We ran PBEsol on sodium hydride [Fm$\bar{3}$m, No. 225] and found that its cell volume V (Z = 4) is 110.0 Å³.

We ran GFN1-xTB (tight binding) on ordered Sn$_{0.3}$Si$_{0.7}$ [R3m, No. 160] and found that its cell volume V (hexagonal axes) is 748.5 Å³ and its number of atoms in the cell is 30.

When C$_5$H$_9$N$_2$NaO$_6$ [P$\bar{1}$, No. 2] is calculated with r2SCAN+rVV10, the cell volume (46 atoms) is 430.1 Å³ and the volume per atom is 9.350 Å³.

When Re$_8$RuOs [Amm2, No. 38] is calculated with r²SCAN, the unit cell volume is 290.2 Å³ and the number of atoms in the cell is 20.